DFT results

[HSE06] triclinic Nb4W3 [No. 1], neutral vacancy on the W sublattice (next to 9 Nb and 5 W), 35-atom cell, W-rich growth conditions (remark: doubtful: it includes the strain energy of another functional's geometry): E_form = 3.68 eV
[r2SCAN] orthorhombic Sr2Fe3O3Se2 [No. 55], neutral vacancy on the O sublattice, 4g (0.23, 0.08, 0), oxygen-rich growth: E_form = 5.09 eV
[r2SCAN] hexagonal AgAlO2 [No. 194], neutral vacancy on the O sublattice, O-rich conditions: E_form = 5.04 eV
[r2SCAN] orthorhombic Ti5Ru6Sb [No. 71], neutral vacancy on the Ti sublattice (site 3 of 3), vs. pure elements, 24 atoms/cell: E_form = 3.87 eV
[r2SCAN] orthorhombic FeAl3Si2 [No. 60], neutral vacancy on the Fe sublattice, Fe-rich conditions: E_form = 2.81 eV
[HSE06] tetragonal AgCu5P [No. 123], neutral vacancy on the Cu sublattice (12-fold site), vs. pure elements, 28 atoms/cell (remark: doubtful: it includes the strain energy of another functional's geometry): E_form = 1.03 eV
[PET-OMat-S (machine-learned potential)] tetragonal MnIr4Ga3 [No. 139], neutral interstitial C, vs. pure elements, 32 atoms/cell: E_form = 3.10 eV
[r2SCAN+D3(BJ)-ATM] orthorhombic CaAuBi [No. 36], neutral vacancy on the Ca sublattice, vs. pure elements, 24 atoms/cell (remark: doubtful: it includes the strain energy of another functional's geometry): E_form = 2.66 eV
[PBEsol] GeSi5 [C2], neutral Si vacancy (site 5 of 6), 48-atom cell, Ge-rich: E_form = 3.22 eV
[PET-OMat-S (machine-learned potential)] Cd5Hg2Te7 [Cm], neutral Hg-on-Te antisite (site 6 of 7), 42-atom cell, from the pure elements: E_form = 2.28 eV
[r2SCAN] tetragonal CuGa3P2Se2 [No. 115], neutral vacancy on the P sublattice, P-rich conditions: E_form = 3.47 eV
[r2SCAN+rVV10] orthorhombic Ba5P4 [No. 64], neutral vacancy on the Ba sublattice, Wyckoff position 4a at (0, 0, 0), Ba-rich limit: E_form = 3.02 eV
[MS-PBEl] BaSrPd2Zn2 [P-3m1], neutral Pd vacancy, 24-atom cell, from the pure elements (remark: doubtful: it includes the strain energy of another functional's geometry): E_form = 1.37 eV
[r2SCAN+D3(BJ)] tetragonal Ba2MgAu4Zn3 [No. 115], neutral vacancy on the Zn sublattice (4-fold site), vs. pure elements, 30 atoms/cell: E_form = 0.90 eV
[r2SCAN] tetragonal Mg2NbIn [No. 123], neutral vacancy on the In sublattice, vs. pure elements, 32 atoms/cell: E_form = 2.93 eV
[HSE06] monoclinic BaHBr2 [No. 10], neutral vacancy on the Br sublattice (14-fold site), vs. pure elements, 32 atoms/cell (remark: doubtful: it includes the strain energy of another functional's geometry): E_form = 4.16 eV
[optB86b-vdW] rhombohedral CuGeAsSe [No. 160], neutral native Se interstitial, vs. pure elements, 28 atoms/cell (remark: doubtful: it includes the strain energy of another functional's geometry): E_form = 1.91 eV
[MACE-MPA-0+D3(BJ) (machine-learned potential)] rhombohedral Al7P2As3Sb2 [No. 160], neutral Al-on-As antisite defect (site 1 of 3), vs. pure elements, 56 atoms/cell: E_form = 2.65 eV
[r2SCAN] tetragonal Ni21Zn2B20 [No. 139], neutral vacancy on the Ni sublattice, 8j, frac. coords. 0.24 0.5 0, μ_Ni at the Ni-rich limit: E_form = 0.80 eV
[LDA] tetragonal IrCuO4 [No. 109], neutral vacancy on the O sublattice (next to 1 Cu and 2 Ir), vs. pure elements, 24 atoms/cell (remark: doubtful: it includes the strain energy of another functional's geometry): E_form = 3.76 eV
[PBEsol] rhombohedral ScIn3GaN5 [No. 160], neutral vacancy on the In sublattice (site 2 of 3), vs. pure elements, 30 atoms/cell: E_form = 6.37 eV
[r2SCAN] cubic Zn4OS3 [No. 215], neutral vacancy on the Zn sublattice, Zn-rich conditions: E_form = 4.09 eV
[LDA] tetragonal TiNi2Al5 [No. 139], neutral interstitial C, vs. pure elements, 32 atoms/cell (remark: doubtful: it includes the strain energy of another functional's geometry): E_form = 0.39 eV
[r2SCAN+rVV10] tetragonal HfZrGe2As2 [No. 99], neutral Hf-on-Zr antisite defect, vs. pure elements, 24 atoms/cell: E_form = 0.32 eV